TaNb2W3 in Amm2, No. 38 by GGA-PBEsol (remark: doubtful) → unscreened plasma energy averaged over polarisation directions 7.165 eV